Calculations on ScPS4 (space group P21/c) (scheme: MBD-FI, parts: chains) with HSE06+MBD-FI (on r2SCAN+rVV10's structures) yield an interchain E$_b$ (HSE06+MBD-FI) of 120 meV/Å.